Computed values

Formula  Symmetry  Theory  Energy relative to the P21/m ordering [meV atom⁻¹]
CdSnSTe  #6  PBEsol  9.752